Simulation summary

cubic antiperovskite Ca3GeO in Pm-3m, interstitial O, in the growth that favours it most / r²SCAN with HSE06 band edges (remark: further charges may be stable) / charge-state 0 formation energy (E_F at the VB maximum): 2.18 eV / charge-state -1 formation energy (E_F at the VB maximum): 2.91 eV / charge-state -2 formation energy (E_F at the VB maximum): 3.92 eV